Sc6Ag5Zn (space group Immm) | DFT (r2SCAN) | ΔE_f: -0.3 eV per atom
trigonal Hf3Si2N (space group No. 164) | PET-OMat-S (machine-learned potential) (remark: doubtful: it relaxed to a cell whose proportions differ from the given one's by over 8%) | ΔE_f: -0.8 eV per atom
BaTiSe3 (space group P63/mmc) | LAK (remark: doubtful: it includes the strain energy of another functional's geometry) | ΔE_f: -1.6 eV per atom
trigonal Ga2Zn2O5 (space group No. 164) | r2SCAN+rVV10 | ΔE_f: -1.8 eV per atom